Calculated properties

| crystal | symmetry | functional | remark | result |
|---|---|---|---|---|
| Cd2OS | Cmc21 | r²SCAN | - | cell volume per atom 19.0 Å³ per atom |
| AlAsIn4Sb4 | R3m | LAK | doubtful: it includes the strain energy of another functional's geometry | enthalpy of formation -0.30 eV per atom |